DFT results

Within DFT (PBE), trigonal W2Si2N5 (space group P3m1) is found to have a net moment of 0.00 μB/formula unit.
Within r2SCAN meta-GGA, YRhIn5 (space group P4/mmm) is found to have a net moment of 0.00 μB/formula unit.
hexagonal Ca5Sn3 (space group P63/mcm) was studied in r2SCAN meta-GGA, where its net moment equals 0.00 μB/formula unit.
cubic MnGa4 (space group Im-3m) was studied in DFT (PBEsol) (remark: in its own antiferromagnetic order), where its net moment equals 0.00 μB/formula unit.
tetragonal PrNiGe3 (space group I4mm) was studied in DFT-LDA (remark: 4f moments left out), where its net moment equals 0.00 μB/formula unit.
Within r2SCAN+rVV10, BiPd2ZrS6 (space group P2/m) is found to have a net moment of 0.18 μB/formula unit.
Within HSE06 hybrid DFT, tetragonal Cu2BeGeSe4 (space group I-42m) is found to have a net moment of 0.00 μB/formula unit.
Within HSEsol, orthorhombic Al2SbAs (space group Pmn21) is found to have a net moment of 0.00 μB/formula unit.
orthorhombic HfNiSi (space group Pnma) was studied in DFT (PBEsol), where its net moment equals 0.00 μB/formula unit.
Within MVS, rhombohedral MoSbF6 (space group R-3) (remark: another spin order may be lower) is found to have a net moment of 3.00 μB/formula unit.
orthorhombic NbCo8 (space group Immm) was studied in DFT (PBEsol) (remark: another spin order may be lower), where its net moment equals 9.74 μB/formula unit.
Within BLYP, B2 RuAl (space group Pm-3m) is found to have a net moment of 0.00 μB/formula unit.
tetragonal CeOCl (space group P4/nmm) was studied in r2SCAN+U, where its net moment equals 1.00 μB/formula unit.
tetragonal SmRuSi (space group P4/nmm) was studied in LDA (VWN) (remark: other calculations of this phase find no net moment), where its net moment equals 6.00 μB/formula unit.
Within r2SCAN meta-GGA, Rb4Cu8ScGa11O24 (space group P2/m) is found to have a net moment of 0.00 μB/formula unit.
K8AlSb4 (space group Fd-3m) was studied in r2SCAN+rVV10, where its net moment equals 0.97 μB/formula unit.
Within HSE06 hybrid DFT, monoclinic MnAu6Ag2 (space group C2/m) is found to have a net moment of 4.63 μB/formula unit.
triclinic Rb2KHgF6 (space group P-1) was studied in r2SCAN meta-GGA, where its net moment equals 1.0 μB/formula unit.
Within r2SCAN meta-GGA, orthorhombic Ca2OSe (space group Cmcm) is found to have a net moment of 0.00 μB/formula unit.
cubic NbRuCoAl (space group F-43m) was studied in DFT-LDA, where its net moment equals 0.46 μB/formula unit.
Th2Hf3 (space group Cmcm) was studied in r2SCAN meta-GGA, where its net moment equals 0.00 μB/formula unit.
Within r2SCAN meta-GGA, monoclinic FeIn2Si (space group P21) is found to have a net moment of 0.00 μB/formula unit.
tetragonal FeNi2CuN (space group P4/mmm) was studied in HSE06 hybrid DFT (remark: other calculations of this phase find no net moment), where its net moment equals 4.13 μB/formula unit.
V3RhB3 (space group Cmcm) was studied in DFT (PBE), where its net moment equals 0.00 μB/formula unit.